Computed values

Task: estimate the r²SCAN with HSE06 band edges result for a vacancy on the O sublattice in monoclinic HfGe2O6 [No. 15] (site 8f at 0.13 0.49 0.95).
Answer: unpaired electron number in the q = +2 state 0.00, unpaired electron number in the q = 0 state 0.00, unpaired electron number in the q = -1 state 1 and unpaired electron number in the q = -2 state 0.00

Q: What does r²SCAN with HSE06 band edges give for substitutional Ce on the Zn site in cubic ordered Mg0.125Zn0.875Se [No. 216] (site 4b at 0.5 0.5 0.5) (remark: further charges may be stable)?
A: The unpaired electron number in the q = +1 state is 1.

Q: What does r²SCAN+rVV10 with HSE06 band edges give for substitutional Sn on the In site in orthorhombic strontium indium phosphide Sr3In2P4 [No. 58] (remark: further charges may be stable)?
A: The unpaired electron number in the q = +1 state is 0.00 and the unpaired electron number in the q = 0 state is 1.

Task: estimate the r²SCAN with HSE06 band edges result for a Cu interstitial in orthorhombic antimony(III) oxide [No. 56].
Answer: unpaired electron number in the q = +2 state 1, unpaired electron number in the q = +1 state 0.00 and unpaired electron number in the q = -1 state 0.00

Q: What does r²SCAN with HSE06 band edges give for a vacancy on the Li sublattice in antifluorite lithium oxide (remark: further charges may be stable)?
A: The unpaired electron number in the q = 0 state is 1 and the unpaired electron number in the q = -1 state is 0.00.

Q: What does r²SCAN+rVV10 with HSE06 band edges give for a Bi self-interstitial in rhombohedral bismuth scandium telluride BiScTe3 [No. 160] (remark: further charges may be stable)?
A: The unpaired electron number in the q = +3 state is 0.00, the unpaired electron number in the q = +2 state is 1, the unpaired electron number in the q = +1 state is 0.00 and the unpaired electron number in the q = -1 state is 0.00.

Task: estimate the r²SCAN+rVV10 with HSE06 band edges result for substitutional Al on the Zn site in monoclinic zinc metaarsenite [No. 14].
Answer: unpaired electron number in the q = +1 state 0.00, unpaired electron number in the q = 0 state 1 and unpaired electron number in the q = -1 state 0.00

Q: What does r²SCAN+rVV10 with HSE06 band edges give for Se on Zn's site in Cd4ZnSe5 [R3m]?
A: The unpaired electron number in the q = +1 state is 1, the unpaired electron number in the q = 0 state is 0.00 and the unpaired electron number in the q = -1 state is 1.

Task: estimate the r²SCAN with HSE06 band edges result for substitutional Co on the Ca site in tetragonal ordered Sr0.5Ca0.5O [No. 141].
Answer: unpaired electron number in the q = +3 state 4, unpaired electron number in the q = +1 state 4, unpaired electron number in the q = 0 state 3, unpaired electron number in the q = -1 state 2 and unpaired electron number in the q = -2 state 1

Q: What does r²SCAN+rVV10 with HSE06 band edges give for O on Se's site in Te2Se [P63mc]?
A: The unpaired electron number in the q = 0 state is 0.00 and the unpaired electron number in the q = -1 state is 1.

Task: estimate the r²SCAN with HSE06 band edges result for C on O's site in SrSiO3 [P-1] (site 2i at 0.44 0.69 0.86).
Answer: unpaired electron number in the q = +4 state 0.00, unpaired electron number in the q = +3 state 1, unpaired electron number in the q = +2 state 0.00, unpaired electron number in the q = +1 state 1, unpaired electron number in the q = 0 state 0.00 and unpaired electron number in the q = -1 state 1

Task: estimate the r²SCAN with HSE06 band edges result for substitutional N on the O site in dolomite-type MgSn(BO3)2.
Answer: unpaired electron number in the q = +3 state 0.00, unpaired electron number in the q = +2 state 1, unpaired electron number in the q = +1 state 0.00, unpaired electron number in the q = 0 state 1 and unpaired electron number in the q = -1 state 0.00

Q: What does r²SCAN+rVV10 with HSE06 band edges give for Mo on V's site in V2O3(SeO3)2 [P21/c] (site 4e at 0.04 0.17 0.43)?
A: The unpaired electron number in the q = +1 state is 0.00 and the unpaired electron number in the q = 0 state is 1.

Task: estimate the r²SCAN with HSE06 band edges result for interstitial Si in B-Ta2O5 [C2/c] (remark: further charges may be stable).
Answer: unpaired electron number in the q = +4 state 0.00 and unpaired electron number in the q = +3 state 1

Task: estimate the r²SCAN with HSE06 band edges result for antisite In on the Sr sublattice in calcium ferrite-type strontium indate (remark: further charges may be stable).
Answer: unpaired electron number in the q = +1 state 0.00 and unpaired electron number in the q = 0 state 1

Task: estimate the r²SCAN with HSE06 band edges result for a vacancy on the Ge sublattice in orthorhombic ordered Sn0.75Ge0.25O2 [No. 71] (remark: further charges may be stable).
Answer: unpaired electron number in the q = +1 state 1, unpaired electron number in the q = 0 state 0.00, unpaired electron number in the q = -2 state 2, unpaired electron number in the q = -3 state 1 and unpaired electron number in the q = -4 state 0.00

Task: estimate the r²SCAN with HSE06 band edges result for O vacancy in wolframite-type GaTaO4 [P2/c] (site 4g at 0.23 0.11 0.92).
Answer: unpaired electron number in the q = +2 state 0.00, unpaired electron number in the q = 0 state 0.00, unpaired electron number in the q = -1 state 1 and unpaired electron number in the q = -2 state 0.00

Q: What does r²SCAN with HSE06 band edges give for substitutional N on the S site in trigonal CBTS [No. 152] (site 6c at 0.11 0.77 0.5)?
A: The unpaired electron number in the q = 0 state is 1 and the unpaired electron number in the q = -1 state is 0.00.

Q: What does r²SCAN with HSE06 band edges give for antisite Rh on the Zr sublattice in orthorhombic sodium rhodium zirconium oxide NaRhZrO4 [No. 74] (remark: further charges may be stable; Its formation energy is below zero at every Fermi level, so either the crystal takes up this defect in bulk, or a competing phase that would limit it isn't listed)?
A: The unpaired electron number in the q = 0 state is 1, the unpaired electron number in the q = -1 state is 0.00 and the unpaired electron number in the q = -2 state is 1.

Q: What does r²SCAN with HSE06 band edges give for Na vacancy in Na2Ca3B5O8(SO4)2(OH)2Cl [C2/c] (remark: further charges may be stable)?
A: The unpaired electron number in the q = 0 state is 1 and the unpaired electron number in the q = -1 state is 0.00.

Q: What does r²SCAN with HSE06 band edges give for substitutional Mo on the vanadium site in zircon-type lutetium orthovanadate (remark: further charges may be stable)?
A: The unpaired electron number in the q = +1 state is 0.00 and the unpaired electron number in the q = 0 state is 1.

Q: What does r²SCAN with HSE06 band edges give for a vacancy on the Si sublattice in α-spodumene (LiAlSi2O6) (remark: further charges may be stable)?
A: The unpaired electron number in the q = +3 state is 1, the unpaired electron number in the q = +2 state is 0.00, the unpaired electron number in the q = +1 state is 1, the unpaired electron number in the q = 0 state is 2, the unpaired electron number in the q = -3 state is 1 and the unpaired electron number in the q = -4 state is 0.00.

Task: estimate the r²SCAN+rVV10 with HSE06 band edges result for substitutional Sn on the In site in monoclinic sodium thulium indium selenide Na3Tm2InSe6 [No. 12].
Answer: unpaired electron number in the q = +1 state 0.00, unpaired electron number in the q = 0 state 1 and unpaired electron number in the q = -1 state 0.00

Task: estimate the r²SCAN with HSE06 band edges result for substitutional Sb on the Te site in trigonal indium tellurate [No. 150] (site 1a at 0 0 0) (remark: further charges may be stable).
Answer: unpaired electron number in the q = 0 state 1 and unpaired electron number in the q = -1 state 0.00